Task: estimate the r2SCAN+rVV10 result for TcPoF6 (C2/m, monoclinic).
Answer: Tc-projected spin moment magnitude from a calculation with spin-orbit coupling 1.64 μB